Calculated properties

- ZrPu<sub>3</sub>Li<sub>4</sub>S<sub>8</sub> (space group R-3m, No. 166): r2SCAN meta-GGA principal EFG component V<sub>zz</sub> at the Zr site -1.29 ×10²¹ V/m², Zr quadrupolar asymmetry parameter η<sub>Q</sub> 0.00, magnitude of the Zr quadrupole coupling constant 5.49 MHz, highest nuclear quadrupole resonance frequency of zirconium 1.65 MHz
- InAgSc (space group P-6m2, No. 187): r2SCAN meta-GGA principal EFG component V<sub>zz</sub> at the Sc site -2.93 ×10²¹ V/m², Sc quadrupolar asymmetry parameter η<sub>Q</sub> 0.00, magnitude of the Sc quadrupole coupling constant 15.6 MHz, highest nuclear quadrupole resonance frequency of scandium 3.34 MHz, principal EFG component V<sub>zz</sub> at the Ag site 11.7 ×10²¹ V/m², Ag quadrupolar asymmetry parameter η<sub>Q</sub> 0.00
- PdY<sub>2</sub>Ca (space group P4/mmm, No. 123): r2SCAN meta-GGA principal EFG component V<sub>zz</sub> at the Ca site -1.81 ×10²¹ V/m², Ca quadrupolar asymmetry parameter η<sub>Q</sub> 0.00, magnitude of the Ca quadrupole coupling constant 1.79 MHz, highest nuclear quadrupole resonance frequency of calcium 0.383 MHz, principal EFG component V<sub>zz</sub> at the Y site 0.45 ×10²¹ V/m², Y quadrupolar asymmetry parameter η<sub>Q</sub> 0.00
- kotoite-type manganese orthoborate: r2SCAN+U principal EFG component V<sub>zz</sub> at the B site 2.80 ×10²¹ V/m², B quadrupolar asymmetry parameter η<sub>Q</sub> 0.04, magnitude of the B quadrupole coupling constant 2.75 MHz, highest nuclear quadrupole resonance frequency of boron 1.37 MHz
- MnRb<sub>4</sub>Br<sub>6</sub> (space group R-3c, No. 167): r2SCAN+U+rVV10 principal EFG component V<sub>zz</sub> at the Mn site -0.038 ×10²¹ V/m², Mn quadrupolar asymmetry parameter η<sub>Q</sub> 0.00, magnitude of the Mn quadrupole coupling constant 0.302 MHz, highest nuclear quadrupole resonance frequency of manganese 0.091 MHz, principal EFG component V<sub>zz</sub> at the Br site 11.3 ×10²¹ V/m², Br quadrupolar asymmetry parameter η<sub>Q</sub> 0.22
- RbNaGa2Cl8 (space group R-3): r2SCAN+rVV10 principal EFG component V<sub>zz</sub> at the Rb site -0.87 ×10²¹ V/m², Rb quadrupolar asymmetry parameter η<sub>Q</sub> 0.00, magnitude of the Rb quadrupole coupling constant 2.80 MHz, highest nuclear quadrupole resonance frequency of rubidium 1.40 MHz, principal EFG component V<sub>zz</sub> at the Na site -0.08 ×10²¹ V/m², Na quadrupolar asymmetry parameter η<sub>Q</sub> 0.00
- NbHf<sub>2</sub>Te<sub>2</sub> (space group I4/mmm, No. 139): r2SCAN+rVV10 principal EFG component V<sub>zz</sub> at the Hf site 4.69 ×10²¹ V/m², Hf quadrupolar asymmetry parameter η<sub>Q</sub> 0.00, magnitude of the Hf quadrupole coupling constant 382 MHz, highest nuclear quadrupole resonance frequency of hafnium 81.9 MHz, principal EFG component V<sub>zz</sub> at the Nb site 9.96 ×10²¹ V/m², Nb quadrupolar asymmetry parameter η<sub>Q</sub> 0.00
- vacancy-ordered double perovskite cesium hexabromopalladate(IV): r2SCAN+rVV10 principal EFG component V<sub>zz</sub> at the Cs site 0.00 ×10²¹ V/m², principal EFG component V<sub>zz</sub> at the Pd site 0.00 ×10²¹ V/m², principal EFG component V<sub>zz</sub> at the Br site 56.2 ×10²¹ V/m², Br quadrupolar asymmetry parameter η<sub>Q</sub> 0.00, magnitude of the Br quadrupole coupling constant 420 MHz, highest nuclear quadrupole resonance frequency of bromine 210 MHz